Simulation summary

According to SevenNet-0 (machine-learned potential), orthorhombic NbVSn₂O₈ (space group #71) has a unit cell volume of 290.8 Å³, a number of atoms in the cell of 24 and a volume per atom of 12.12 Å³.
At the DFT (r2SCAN) level, KAlSeTe (space group Cc) shows a unit cell volume of 519.6 Å³ and a number of atoms in the cell of 16.
According to DFT (PBE), monoclinic PtPdCo₂ (space group #12) has a unit cell volume (8 atoms) of 108.7 Å³.
According to r²SCAN+D4, tetragonal Li₂HgSiTe₄ (space group #121) has a unit cell volume of 481.1 Å³ and a number of formula units Z of 2.
According to DFT (r2SCAN), CuTa3S6 (space group C2/m) has a unit cell volume of 779.6 Å³ and a number of atoms in the cell of 40.
According to r²SCAN+U, monoclinic Mg₂FeO₄ (space group #12) has a unit cell volume (14 atoms) of 146.9 Å³ and a volume per atom of 10.49 Å³.
According to DFT (PBEsol), rhombohedral ScBiO₃ (space group #161) has a unit cell volume (hexagonal axes, Z = 6) of 405.3 Å³ and a volume per atom of 13.51 Å³.
At the DFT (r2SCAN) level, orthorhombic MnCo₅Al₆ (space group #65) shows a unit cell volume of 281.8 Å³ and a number of formula units Z of 2.
At the WC level, tetragonal LaYCuZn (space group #99) shows a unit cell volume of 89.66 Å³ and a number of atoms in the cell of 4.
At the DFT (r2SCAN) level, PaCrAl (space group C2/m) shows a unit cell volume of 223.0 Å³, a number of atoms in the cell of 12 and a volume per atom of 18.58 Å³.
According to PET-OMat-S (machine-learned potential), monoclinic YAgSn₂S₄ (space group #10) has a unit cell volume (Z = 1) of 187.0 Å³.
According to DFT (r2SCAN), tetragonal Cd₅SSe₄ (space group #87) has a unit cell volume of 450.1 Å³ and a number of formula units Z of 2.
At the r²SCAN+rVV10 level, cubic Ni₉S₈ (space group #225) shows a unit cell volume (Z = 4) of 988.0 Å³ and a volume per atom of 14.53 Å³.
According to MACE-MPA-0 (machine-learned potential), tetragonal Ba₃Bi₂O₆ (space group #139) has a unit cell volume (Z = 2) of 439.1 Å³.
According to DFT (PBEsol), FeNiAl2 (space group P4/mmm) has a unit cell volume of 46.18 Å³ and a number of atoms in the cell of 4.
According to DFT (r2SCAN), orthorhombic Zr₃SiO (space group #63) has a unit cell volume of 330.0 Å³ and a number of atoms in the cell of 20.
At the DFT (PBEsol) level, tetragonal AuCuAl₄ (space group #97) shows a unit cell volume of 191.8 Å³ and a number of formula units Z of 2.
At the DFT (r2SCAN) level, AlIn3N4 (space group P-43m) shows a unit cell volume of 113.0 Å³ and a number of atoms in the cell of 8.
At the DFT (PBE) level, rhombohedral PdCuGe₄ (space group #166) shows a unit cell volume (hexagonal axes) of 325.7 Å³ and a number of formula units Z of 3.
According to r²SCAN+rVV10, rhombohedral SrCaSn₂N₄ (space group #166) has a unit cell volume (hexagonal axes) of 326.9 Å³, a number of atoms in the cell of 24 and a volume per atom of 13.62 Å³.
At the DFT (r2SCAN) level, Hf2ZrIrN (space group Cmcm) shows a unit cell volume (20 atoms) of 330.4 Å³.
According to r²SCAN+SOC, cubic Pd₇Sb (space group #225) has a unit cell volume of 496.7 Å³, a number of atoms in the cell of 32 and a volume per atom of 15.52 Å³.
According to hybrid DFT (HSE06), monoclinic Cs₂MgSiS₄ (space group #15) has a unit cell volume of 1903 Å³, a number of formula units Z of 8 and a volume per atom of 29.73 Å³.
At the DFT (r2SCAN) level, monoclinic Zr₃Ti₂VPd₂ (space group #5) shows a unit cell volume of 285.6 Å³ and a number of atoms in the cell of 16.
According to OFR2, A15 V₃Au has a unit cell volume (Z = 2) of 111.9 Å³.
According to r²SCAN+rVV10, triclinic C₁₀H₆CuN₆O₈ (space group #2) has a unit cell volume of 642.3 Å³ and a number of atoms in the cell of 62.
According to SevenNet-l3i5+D3(BJ) (machine-learned potential), rhombohedral LaScAl₂O₆ (space group #155) has a unit cell volume (hexagonal axes, 30 atoms) of 308.0 Å³.
At the CHGNet 0.3.0 (machine-learned potential) level, BaCaRuO4 (space group I4mm) shows a unit cell volume of 204.4 Å³ and a number of atoms in the cell of 14.
At the PET-OMAD-S (machine-learned potential) level, tetragonal HfSiC₂ (space group #115) shows a unit cell volume of 51.69 Å³ and a number of formula units Z of 1.
At the r²SCAN+rVV10 level, LiNi2Cu3 (space group P4mm) shows a unit cell volume (12 atoms) of 132.1 Å³.
According to PET-MAD-S 1.6 (machine-learned potential), trigonal In₂CS (space group #156) has a unit cell volume (Z = 1) of 83.63 Å³.
At the DFT (PBEsol) level, monoclinic Au₃O₄ (space group #14) shows a unit cell volume of 193.5 Å³ and a number of formula units Z of 2.